Crystal & Space group & Functional & Result \\
\hline
hexagonal ScMn$_6$Ga$_2$Ge$_4$ & P6/mmm & GGA-PBE & volume of the unit cell (Z = 1) 184.2 Å³ \\
cubic Rb$_2$KMoF$_6$ & Fm$\bar{3}$m & r²SCAN & volume of the unit cell (40 atoms) 744.8 Å³; volume per atom 18.62 Å³ \\
cubic mercury telluride & F$\bar{4}$3m & r2SCAN+rVV10 & volume of the unit cell (Z = 4) 277.9 Å³ \\
Ga4GeSb2Se & I-42m & PET-MAD-S 1.6 (machine-learned potential) & volume of the unit cell 422.2 Å³; number of atoms in the cell 16; volume per atom 26.39 Å³ \\